Zr₂RuCo intermetallic (space group R3̄m, rhombohedral) by PBEsol (remark: not the ground state) => net magnetization 0.0 μ_B/atom